Computed values

Task: estimate the rev-vdW-DF2 result for tetragonal YLu3Zn2In2 in I4mm, tetragonal (remark: doubtful: it includes the strain energy of another functional's geometry).
Answer: energy relative to the composition-weighted average of Y2ZnIn and Lu2ZnIn in their P4/mmm forms -1.366 meV per atom